* Tl2SeI2Br4 in I4/m: r2SCAN+rVV10 formation energy per atom -0.5 eV/atom
* ordered Mg₀.₅Zn₀.₅S₀.₆₂₅Se₀.₃₇₅ in P3m1, no. 156: DFT (LDA) (remark: doubtful: it includes the strain energy of another functional's geometry) formation energy per atom -1.1 eV/atom
* Ag₃FeV₂O₈ in C2/c, no. 15: r2SCAN+U formation energy per atom -1.6 eV/atom
* TlAgBi₂SnSe₂S₃ in R3m, no. 160: r2SCAN+rVV10 formation energy per atom -0.4 eV/atom
* MnFe₄Si₃ in Im3̄m, no. 229: DFT-r2SCAN formation energy per atom -0.2 eV/atom
* barium titanium selenide in C2/m, no. 12: r2SCAN+rVV10 formation energy per atom -1.8 eV/atom
* YPtZn₂ in Cmcm, no. 63: DFT-r2SCAN formation energy per atom -0.8 eV/atom
* Ga3SiCN3 in P3m1, no spin: HSE06+D3 formation energy per atom -0.6 eV/atom